Calculated properties

formula	symmetry	theory	result
CoNi3Ge2Si2	Pm	PET-MAD-S 1.6 (machine-learned potential)	cell volume (Z = 1) 99.93 Å³
Mg2Ge	P4/nmm	PBEsol	cell volume 121.5 Å³; number of formula units Z 2
tetragonal Be2Mg2STe3	No. 115	r2SCAN	cell volume (8 atoms) 202.4 Å³
orthorhombic CS2	No. 60	rVV10	cell volume 301.5 Å³; number of atoms in the cell 12; volume per atom 25.12 Å³
WS3	P6/mmm	SevenNet-0 (machine-learned potential)	cell volume (12 atoms) 326.7 Å³
rhombohedral Ca3Ga2As2S2	No. 166	r2SCANh	cell volume (hexagonal axes, 27 atoms) 619.4 Å³
LiCo5S8	F-43m	r2SCAN	cell volume (Z = 4) 859.0 Å³
Sc4CO3	C2/m	r2SCAN	cell volume (16 atoms) 182.7 Å³
TiNb14Pt	Cmmm	r2SCAN	cell volume (32 atoms) 566.1 Å³; volume per atom 17.69 Å³
SrMgOsO4	I4mm	PBEsol	cell volume (14 atoms) 175.7 Å³
monoclinic LaCoO3	No. 15	r2SCAN+U	cell volume 237.4 Å³; number of atoms in the cell 20; volume per atom 11.87 Å³
monoclinic CsKNa2Te2	No. 11	PBEsol	cell volume (12 atoms) 440.4 Å³; volume per atom 36.70 Å³
tetragonal WOs2Ga	No. 123	PBEsol	cell volume (4 atoms) 57.00 Å³; volume per atom 14.25 Å³
monoclinic CdGa4S7	No. 15	PBEsol	cell volume 1079 Å³; number of formula units Z 4
ScVSi4	Amm2	r2SCAN	cell volume (12 atoms) 177.0 Å³
3R-CuGaO2	-	LDA	cell volume (hexagonal axes, 12 atoms) 126.5 Å³; volume per atom 10.54 Å³
monoclinic Mo3C2	No. 12	r2SCAN	cell volume (20 atoms) 231.4 Å³
BaPbHf2O6	Amm2	PBE	cell volume 294.8 Å³; number of atoms in the cell 20
rhombohedral NiPt2Ag3Bi6	No. 148	PBEsol	cell volume (hexagonal axes) 836.6 Å³; number of atoms in the cell 36; volume per atom 23.24 Å³
tetragonal SiS2	No. 137	HSE06+D3	cell volume 498.7 Å³; number of atoms in the cell 24
Lu3ScO6	R-3	r2SCAN	cell volume (hexagonal axes) 785.4 Å³; number of formula units Z 6
rhombohedral PtICl	No. 166	r2SCAN+rVV10	cell volume (hexagonal axes) 1541 Å³; number of atoms in the cell 54
monoclinic SbF5	No. 15	r2SCAN+rVV10	cell volume (Z = 4) 320.9 Å³; volume per atom 13.37 Å³
monoclinic C26H12Cl4GaS14	No. 11	rVV10	cell volume (Z = 2) 1734 Å³; volume per atom 15.21 Å³